Computed values

Formula & Space group & System & Functional & Result \\
\hline
BiPb$_{2}$Tl$_{4}$ & Immm & start: r²SCAN & G0W0@r2SCAN & lifetime of electrons at 2 eV by G0W0 8.3 fs; inelastic mean free path of electrons at 2 eV by G0W0 7.5 nm; lifetime of holes at 2 eV by G0W0 6.2 fs; inelastic mean free path of holes at 2 eV by G0W0 4.3 nm; inelastic mean free path of electrons at 5 eV by G0W0 1.6 nm \\
CdI2-type rhodium ditelluride & - & - & G0W0@r2SCAN & lifetime of electrons at 2 eV by G0W0 8.8 fs; inelastic mean free path of electrons at 2 eV by G0W0 6.3 nm; inelastic mean free path of electrons at 5 eV by G0W0 2.78 nm; lifetime of holes at 2 eV by G0W0 4.4 fs; inelastic mean free path of holes at 2 eV by G0W0 1.3 nm \\
Ta2GaC MAX phase & P63/mmc & - & G0W0@r2SCAN & lifetime of electrons at 2 eV by G0W0 8.8 fs; inelastic mean free path of electrons at 2 eV by G0W0 3.7 nm; inelastic mean free path of electrons at 5 eV by G0W0 0.9 nm; lifetime of holes at 2 eV by G0W0 10.3 fs; inelastic mean free path of holes at 2 eV by G0W0 4.4 nm \\
B19 IrW & - & - & G0W0@r2SCAN & lifetime of electrons at 2 eV by G0W0 11.4 fs; inelastic mean free path of electrons at 2 eV by G0W0 4.7 nm; inelastic mean free path of electrons at 5 eV by G0W0 1.6 nm; lifetime of holes at 2 eV by G0W0 7.6 fs; inelastic mean free path of holes at 2 eV by G0W0 2.9 nm \\
SrPtCd4 & P-6m2 & - & G0W0@r2SCAN & lifetime of electrons at 2 eV by G0W0 8.09 fs; inelastic mean free path of electrons at 2 eV by G0W0 6.6 nm; inelastic mean free path of electrons at 5 eV by G0W0 1.4 nm; lifetime of holes at 2 eV by G0W0 9.4 fs; inelastic mean free path of holes at 2 eV by G0W0 2.7 nm \\